Computed values

crystal; space group; system; functional; remark; result
La2Ni3CuAs4; P-4m2, no. 115; -; r2SCAN; -; mean atomic volume 17.3 Å³/atom
HgCdSe2; I-42d; -; r2SCAN+rVV10 shifted to the HSE06 gap; -; "static index of refraction (electronic only) 2.93; high-frequency dielectric constant 8.58; index of refraction n for 589 nm light 2.88; long-wavelength birefringence 0.001; birefringence at a wavelength of 589 nm 0.001; lowest photon energy with direct absorption coefficient α_dir ≥ 1 μm⁻¹ 0.69 eV"
Co3Ni3Cu2; Pmm2, no. 25; superlattice with a 1 + 1 repeat; PBEsol; -; net magnetization 0.81 Bohr magnetons per atom
ZrOsSi; Pnma, no. 62; -; HSE06 + SOC; -; "S_undoped(300 K) with DOS scattering 116 uV/K; S_undoped(600 K) with DOS scattering 86 uV/K; S_undoped(900 K) with DOS scattering 59 uV/K"
Ta2Mo2O11; R-3m, no. 166; -; r2SCAN+rVV10; -; "ratio of bulk to shear moduli (K/G) 1.91; longitudinal sound velocity 4.19 km/s; shear sound velocity 2.33 km/s; average speed of sound 2.59 km/s; characteristic Debye temperature Θ 311 K; minimum lattice thermal conductivity 0.80 W/(m·K)"
SrPdP; P6_3/mmc, no. 194; -; r2SCAN; -; "spectral reflectance R(λ) at 450 nm 43 %; spectral reflectance R(λ) at 550 nm 50 %; spectral reflectance R(λ) at 633 nm 51 %; spectral reflectance R(λ) at 650 nm 50 %"
C11H14O8; P2_1, no. 4; -; r2SCAN + SOC; -; Eg (r2SCAN+SOC) 4.53 eV
Y2Te2S; Ibam, no. 72; -; r2SCAN+rVV10; -; "11 component of the elastic stiffness tensor in Voigt notation 109 GPa; 12 component of the elastic stiffness tensor in Voigt notation 51.2 GPa; 13 component of the elastic stiffness tensor in Voigt notation 34.2 GPa; 22 component of the elastic stiffness tensor in Voigt notation 132 GPa; 23 component of the elastic stiffness tensor in Voigt notation 31.1 GPa; 33 component of the elastic stiffness tensor in Voigt notation 84.1 GPa"
Zr6ON; R-3, no. 148; (01-12) face; r2SCAN; -; workfunction 3.61 eV
V2Fe3Ge2; R3m; -; r2SCAN; -; net magnetization 0.00 Bohr magnetons per atom
H interstitial at the Au(001)/GaAs(001) interface; -; at a coverage of 1.56 × 10¹⁴ atoms cm⁻²; HSE06; "a coarse k-mesh; a lone dopant may differ; an idealized interface; the same calculation in r2SCAN failed its lab check on Si and Ge"; n-type SBH modulation by the interfacial dopant, relative to the undoped contact -0.07 eV
BaSr2CaPt; P4/mmm; -; r2SCAN; -; "spectral reflectance R(λ) at 450 nm 40 %; spectral reflectance R(λ) at 550 nm 50 %; spectral reflectance R(λ) at 633 nm 49 %; spectral reflectance R(λ) at 650 nm 50 %"